DFT results

Ga₁₂PoS₁₁ [P31m] by HSE06+D3 -> ΔEf -0.70 eV atom⁻¹
Ti₄InO₂S [P6̄m2] by HSE06 (remark: doubtful: it includes the strain energy of another functional's geometry) -> ΔEf -1.57 eV atom⁻¹
As₄SeO₇ [P1̄] by r²SCAN+D4 (remark: doubtful: it includes the strain energy of another functional's geometry) -> ΔEf -1.09 eV atom⁻¹
KBr·H₂O [Pmma] by r²SCAN+rVV10 -> ΔEf -1.40 eV atom⁻¹
C14H10N2O2 [P-1] by r²SCAN+rVV10 -> ΔEf -0.09 eV atom⁻¹
BaCaZnSe₃ [Cm] by r2SCAN -> ΔEf -1.75 eV atom⁻¹
YTiSi [P4/nmm] by r2SCAN -> ΔEf -0.73 eV atom⁻¹
C8H9CuN5O3S [P-1] by r²SCAN+rVV10 -> ΔEf -0.09 eV atom⁻¹
VW₄Sb [P4/nmm] by r2SCAN -> ΔEf -0.02 eV atom⁻¹
La₂O₃ (lanthanum oxide) [R3̄c] by r2SCAN -> ΔEf -3.63 eV atom⁻¹ [experiment: La2O3 (A-type, P-3m1): formation enthalpy -1794 kJ/mol]
Sc2ZrNiAu2Al3 [Amm2] by r2SCAN -> ΔEf -0.77 eV atom⁻¹
wurtzite BeO [P63mc] by revTPSS -> ΔEf -2.77 eV atom⁻¹ [experiment: formation enthalpy -609.6 kJ/mol (wurtzite, 298 K)]
Y4Rh2IrCu [P4/mmm] by r2SCAN -> ΔEf -0.71 eV atom⁻¹
ScPd₂Cu [P4/mmm] by rVV10 -> ΔEf -0.70 eV atom⁻¹
Sr₃CoSb₂O₉ [C2/m] by r²SCAN+U -> ΔEf -2.38 eV atom⁻¹
TiMoTaC₃ [C2/m] by WC (remark: doubtful: it includes the strain energy of another functional's geometry) -> ΔEf -0.58 eV atom⁻¹